DFT results

Hf5Ge3 (P6_3/mcm); PET-OMat-S (machine-learned potential); volume of the unit cell (16 atoms): 307.3 Å³